Simulation summary

compound; symmetry; theory; remark; result
Cu2Ag2SnP10; Cm; HSE06; -; magnetic moment per formula unit 0.00 μB
CaVSb2; R3m; r2SCAN; another spin order may be lower; total spin moment per formula unit 1.80 μB
Be2TcN3; Cm; r2SCAN; -; net moment 0.00 μB/formula unit
MgPuO4; P2_1/c; r2SCAN; -; total spin moment per formula unit 2.00 μB
Ba4Al2Te2S5; P4/mbm; r2SCAN; -; net moment per formula unit 0.00 μB
PdSc16W15N48; P1; r2SCAN; -; net moment 0.00 μB/formula unit
Ti2ZnGa3; Cmmm; r2SCAN; -; total spin moment 0.00 μB per formula unit
MgMn2Te3; P-3m1; RPBE; -; total magnetic moment 0.00 μB per formula unit